First-principles data

Q: What does PBEsol+DMFT give for the (100) surface of BaCaCuO3 in C2/m (6.2 Å film)?
A: The electronic heat capacity coefficient is 2.004 mJ/(mol K²).

Q: What does PET-OMat, harmonic, at constant volume, on a structure that the potential relaxed and DFT didn't give for orthorhombic ScV2Ge in Cmcm, no. 63?
A: The lattice specific heat C_v at 298 K (harmonic phonons, ML potential) is 92.4 J/(mol K).

Task: estimate the r2SCAN result for orthorhombic Ta2VSb in Ama2, no. 40.
Answer: convex hull distance ΔE_hull 34 meV/atom, atomization energy per atom 5.95 eV per atom, N(E_F) 0.36 per eV per atom, band value of the electronic specific heat coefficient 3.36 mJ/(mol K²), volumetric mass density 12.88 g/cc and E_form (SOC) -0.171 eV per atom

Q: What does r2SCAN+rVV10 give for rhombohedral ZrS2 in R-3m, no. 166?
A: The C_V at 50 K is 14.7 J/(mol K), the C_V at 100 K is 36.6 J/(mol K), the C_V at 200 K is 60.0 J/(mol K), the C_V at 298 K is 67.5 J/(mol K), the C_V at 600 K is 72.9 J/(mol K) and the C_V at 1000 K is 74.1 J/(mol K).
As measured, ZrS2 (P-3m1) has a heat capacity of 68.8 J/(mol K) (298 K).

Q: What does PBEsol give for cubic NbNiCuAl in F-43m, no. 216?
A: The lowest optical phonon frequency at Γ (imaginary shown as negative) is 141.2 cm-1, the α_V/3 (300 K) is 10.41 10⁻⁶/K, the Gruneisen gamma at 300 K is 1.956, the isobaric heat capacity C_p at T = 300 K is 96.00 J/(mol K) and the absolute entropy at 298.15 K is 132.48 J/(mol K).

Task: estimate the r2SCAN result for epsilon-Cu3Sn in Cmcm, no. 63.
Answer: convex hull distance ΔE_hull 31 meV/atom, atomization energy per atom 3.71 eV per atom, N(E_F) 0.26 per eV per atom, band value of the electronic specific heat coefficient 2.40 mJ/(mol K²), volumetric mass density 9.15 g/cc and E_form (SOC) 0.033 eV per atom
Experiment gives Cu3Sn (orthorhombic Cu3Ti type, Pmmn) a density of 8.9 g/cm³ and a formation enthalpy of -32.8 kJ/mol, or -0.085 eV/atom.

Task: estimate the r2SCAN result for monoclinic Sr3Ir4Zn2 in C2/m, no. 12.
Answer: convex hull distance ΔE_hull 58 meV/atom, atomization energy per atom 4.41 eV per atom, N(E_F) 0.64 per eV per atom, band value of the electronic specific heat coefficient 13.59 mJ/(mol K²), volumetric mass density 9.44 g/cc and E_form (SOC) -0.311 eV per atom

Q: What does PET-MAD, harmonic, on a structure that the potential relaxed and DFT didn't give for Cu3Zn3In in P21/m?
A: The upper-to-lower edge frequency ratio of the lowest phonon band gap (machine-learning potential, 1 if no gap) is 1, the ZPE (MLIP) is 25.7 meV/atom and the S_vib (298 K, MLIP) is 266.0 J/(mol K).

Task: estimate the r2SCAN result for TlNdMo2O8 in P4/nnc.
Answer: C_V at 50 K 66 J/(mol K), C_V at 100 K 127 J/(mol K), C_V at 200 K 196 J/(mol K), C_V at 298 K 230 J/(mol K), C_V at 600 K 275 J/(mol K) and C_V at 1000 K 289 J/(mol K)

Task: estimate the r2SCAN result for tetragonal Pd3PtSe4 in P4_2/m, no. 84.
Answer: convex hull distance ΔE_hull 1 meV/atom, atomization energy per atom 3.90 eV per atom, N(E_F) 0.04 per eV per atom, band value of the electronic specific heat coefficient 0.80 mJ/(mol K²), volumetric mass density 8.57 g/cc and E_form (SOC) -0.378 eV per atom

Q: What does r2SCAN+U give for Ba2CaCr2O6 in I4/mmm?
A: The vib. entropy (50 K) is 14 J/(mol K), the vib. entropy (100 K) is 59 J/(mol K), the vib. entropy (200 K) is 161 J/(mol K), the vib. entropy (298 K) is 244 J/(mol K), the vib. entropy (600 K) is 417 J/(mol K) and the vib. entropy (1000 K) is 552 J/(mol K).

Q: What does r2SCAN give for YZn5 in P6/mmm?
A: The C_V at 50 K is 53.4 J/(mol K), the C_V at 100 K is 106.8 J/(mol K), the C_V at 200 K is 136.2 J/(mol K), the C_V at 298 K is 143.4 J/(mol K), the C_V at 600 K is 148.2 J/(mol K) and the C_V at 1000 K is 148.8 J/(mol K).